r2SCAN gives KAgZrSeS2 in #11 a principal EFG component Vzz at the Zr site of 3.96 ×10²¹ V/m², a quadrupole asymmetry parameter for zirconium of 0.97, a Zr quadrupolar coupling constant CQ (absolute value) of 16.9 MHz, a highest pure quadrupole resonance frequency of zirconium of 4.48 MHz, a principal EFG component Vzz at the Se site of 16.2 ×10²¹ V/m² and a quadrupole asymmetry parameter for selenium of 0.22. r2SCAN predicts that BaSr3Sn2 in #26 has a principal EFG component Vzz at the Ba site of 5.96 ×10²¹ V/m², a quadrupole asymmetry parameter for barium of 0.32, a Ba quadrupolar coupling constant CQ (absolute value) of 34.0 MHz and a highest pure quadrupole resonance frequency of barium of 17.3 MHz. r2SCAN gives ZrTaCo in Fddd a principal EFG component Vzz at the Zr site of -12.4 ×10²¹ V/m², a quadrupole asymmetry parameter for zirconium of 0.73, a Zr quadrupolar coupling constant CQ (absolute value) of 52.8 MHz, a highest pure quadrupole resonance frequency of zirconium of 14.6 MHz, a principal EFG component Vzz at the Ta site of 10.1 ×10²¹ V/m² and a quadrupole asymmetry parameter for tantalum of 0.79. r2SCAN+rVV10 predicts that Rb2TlSbCl6 in #14 has a principal EFG component Vzz at the Sb site of 1.00 ×10²¹ V/m², a quadrupole asymmetry parameter for antimony of 0.78, a Sb quadrupolar coupling constant CQ (absolute value) of 13.1 MHz and a highest pure quadrupole resonance frequency of antimony of 3.60 MHz. r2SCAN predicts that Ba2Ga3Si in #69 has a principal EFG component Vzz at the Si site of -1.13 ×10²¹ V/m² and a quadrupole asymmetry parameter for silicon of 0.27. r2SCAN predicts that Gd2Ti2O7 in #227 has a principal EFG component Vzz at the Gd site of -26.3 ×10²¹ V/m², a quadrupole asymmetry parameter for gadolinium of 0.00, a Gd quadrupolar coupling constant CQ (absolute value) of 807 MHz, a highest pure quadrupole resonance frequency of gadolinium of 403 MHz, a principal EFG component Vzz at the Ti site of 3.68 ×10²¹ V/m² and a quadrupole asymmetry parameter for titanium of 0.00. r2SCAN gives Sr6Rh2Pt in P-31m a principal EFG component Vzz at the Sr site of 5.09 ×10²¹ V/m², a quadrupole asymmetry parameter for strontium of 0.94, a Sr quadrupolar coupling constant CQ (absolute value) of 37.5 MHz, a highest pure quadrupole resonance frequency of strontium of 5.79 MHz, a principal EFG component Vzz at the Rh site of -0.27 ×10²¹ V/m² and a quadrupole asymmetry parameter for rhodium of 0.00. r2SCAN gives NiPtCuGa in #47 a principal EFG component Vzz at the Ni site of -3.60 ×10²¹ V/m², a quadrupole asymmetry parameter for nickel of 0.26, a Ni quadrupolar coupling constant CQ (absolute value) of 14.1 MHz, a highest pure quadrupole resonance frequency of nickel of 7.12 MHz, a principal EFG component Vzz at the Cu site of -3.61 ×10²¹ V/m² and a quadrupole asymmetry parameter for copper of 0.56. r2SCAN gives SrLuCuS3 in #63 a principal EFG component Vzz at the Sr site of 2.10 ×10²¹ V/m², a quadrupole asymmetry parameter for strontium of 0.51, a Sr quadrupolar coupling constant CQ (absolute value) of 15.5 MHz, a highest pure quadrupole resonance frequency of strontium of 2.53 MHz, a principal EFG component Vzz at the Lu site of -2.72 ×10²¹ V/m² and a quadrupole asymmetry parameter for lutetium of 0.61. r2SCAN+rVV10 predicts that Cs2Li3GaSe4 in #72 has a principal EFG component Vzz at the Cs site of -2.59 ×10²¹ V/m², a quadrupole asymmetry parameter for cesium of 0.65, a Cs quadrupolar coupling constant CQ (absolute value) of 0.215 MHz, a highest pure quadrupole resonance frequency of cesium of 0.044 MHz, a principal EFG component Vzz at the Ga site of 0.81 ×10²¹ V/m² and a quadrupole asymmetry parameter for gallium of 0.34. r2SCAN+rVV10 predicts that C10H10CdCl2N2S2 in C2/c has a principal EFG component Vzz at the N site of 2.84 ×10²¹ V/m², a quadrupole asymmetry parameter for nitrogen of 0.87, a N quadrupolar coupling constant CQ (absolute value) of 1.41 MHz, a highest pure quadrupole resonance frequency of nitrogen of 1.36 MHz, a principal EFG component Vzz at the Cd site of -2.38 ×10²¹ V/m² and a quadrupole asymmetry parameter for cadmium of 0.03. r2SCAN predicts that ScHf5Ir6 in #71 has a principal EFG component Vzz at the Sc site of -1.63 ×10²¹ V/m², a quadrupole asymmetry parameter for scandium of 0.44, a Sc quadrupolar coupling constant CQ (absolute value) of 8.65 MHz and a highest pure quadrupole resonance frequency of scandium of 1.82 MHz.